Simulation summary

Formula	Space group	Method	Refractive index at 589 nm (at 43° from b)	Refractive index at 589 nm (at 36° from a)	Refractive index at 589 nm (at 52° from b)
triclinic C13H7Cl3O3	P-1, no. 2	r2SCAN+rVV10 shifted to the HSE06 gap	1.63	1.99	2.21